Computed values

At the SevenNet-0 (machine-learned potential) level, FeNi (Pm-3m) shows a cell volume V (Z = 1) of 23.08 Å³.
According to PBE+D3(BJ), HfTe2 (P-3m1) has a cell volume V of 85.59 Å³ and a number of formula units Z of 1.
At the optB88-vdW level, GeSn (P6_3mc) shows a cell volume V of 118.9 Å³ and a number of formula units Z of 2.
At the r2SCAN+U level, KTl2Ni2F7 (I4/mmm) shows a cell volume V (24 atoms) of 359.0 Å³.
At the r2SCAN+rVV10 level, AlGaIn2N4 (R3m) shows a cell volume V (hexagonal axes) of 314.6 Å³ and a number of atoms in the cell of 24.
According to PBEsol, CGe3 (P-3m1) has a cell volume V of 139.1 Å³ and a number of atoms in the cell of 8.
According to r2SCAN+SOC, InRu4Zr5 (P4/mmm) has a cell volume V (Z = 1) of 183.0 Å³.
According to PBEsol, PtRu (P4/mmm) has a cell volume V of 28.27 Å³ and a number of formula units Z of 1.
According to r2SCAN, MoRh6Pd (P4/mmm) has a cell volume V (8 atoms) of 112.3 Å³ and a volume per atom of 14.04 Å³.
According to r2SCAN, ZrRuPdGa (F-43m) has a cell volume V (Z = 4) of 254.0 Å³.
At the LDA level, FeLiSTe (P3m1) shows a cell volume V of 74.51 Å³ and a number of atoms in the cell of 4.
According to SevenNet-l3i5+D3(BJ) (machine-learned potential), BaO6SrZr2 (Pmm2) has a cell volume V (10 atoms) of 148.7 Å³.
At the r2SCAN level, Sr2RuRhFe2Si4 (C222) shows a cell volume V (Z = 2) of 351.2 Å³.
At the r2SCANh level, Eu2Ge2OS6Zn (P-42_1m) shows a cell volume V of 542.4 Å³ and a number of atoms in the cell of 24.
At the PBE level, Ba3O9TaTi2 (P4/mmm) shows a cell volume V of 203.3 Å³ and a number of atoms in the cell of 15.
At the PBEsol level, GeO6Si2 (C222) shows a cell volume V (Z = 2) of 263.6 Å³ and a volume per atom of 14.65 Å³.
According to PBEsol, Mo2NiTa (R-3m) has a cell volume V (hexagonal axes) of 179.6 Å³, a number of formula units Z of 3 and a volume per atom of 14.97 Å³.
According to PBE, DyPtAuIn (R-3m) has a cell volume V (hexagonal axes, 24 atoms) of 494.6 Å³.
According to HSE06, KRb2YI6 (R-3) has a cell volume V (hexagonal axes) of 1506 Å³, a number of formula units Z of 3 and a volume per atom of 50.21 Å³.
According to HSE06, AsLuO3 (R3m) has a cell volume V (hexagonal axes) of 250.3 Å³ and a number of formula units Z of 3.
At the LDA level, Ba2CaS3 (P-3m1) shows a cell volume V (6 atoms) of 166.6 Å³ and a volume per atom of 27.77 Å³.
According to r2SCAN, BiPd5 (Cmme) has a cell volume V (Z = 4) of 393.1 Å³.
At the r2SCAN level, Dy5Pd2In (P212121) shows a cell volume V of 826.9 Å³ and a number of atoms in the cell of 32.
According to r2SCAN+D3(BJ), HfZr3S3Se5 (P3m1) has a cell volume V (12 atoms) of 292.6 Å³.